## Mg$_4$AgAu$_5$InHg (space group P2/m)
GAM results
conventional cell volume: 235.5 Å³
number of formula units Z: 1

## Nb$_2$B$_3$ (space group Imm2)
PBEsol results
cell volume (Z = 2): 105.4 Å³
volume per atom: 10.54 Å³

## Y$_7$PuB$_{16}$ (space group P6/mmm)
r2SCAN results
unit-cell volume (Z = 1): 292.1 Å³

## Hf$_2$GeAsS$_4$ (space group P$\bar{3}$m1)
HSE06 results
unit-cell volume (16 atoms): 415.8 Å³

## δ-molybdenum mononitride (space group P6$_3$mc)
PET-OMat-S (machine-learned potential) results
unit cell volume (Z = 8): 161.8 Å³

## LiTi$_2$Ta$_6$Nb$_{10}$C$_{15}$S$_6$ (space group P$\bar{3}$1m)
r2SCAN results
cell volume (Z = 1): 515.6 Å³

## Ag$_2$SnTe$_3$ (space group Cc)
r2SCAN+rVV10 results
volume of the conventional unit cell: 787.9 Å³
number of formula units Z: 4

## Li$_3$Sr$_4$CuAs$_4$ (space group P6$_3$/mmc)
r2SCAN+rVV10 results
unit-cell volume (Z = 2): 552.5 Å³

## Pt$_3$Se$_4$ (space group C2/m)
HSE12s results
unit cell volume (Z = 2): 280.1 Å³

## TiPtPb (space group F$\bar{4}$3m)
HSE06 results
cell volume V (12 atoms): 245.8 Å³
volume per atom: 20.48 Å³

## CaAl2Si2-type BaMg$_2$As$_2$
PBE results
remark: doubtful: the cell isn't fully relaxed
unit-cell volume: 137.5 Å³
number of atoms in the cell: 5

## HgCdSe2 (space group R3m)
PBE results
volume of the unit cell (hexagonal axes): 362.6 Å³
number of formula units Z: 3
volume per atom: 30.21 Å³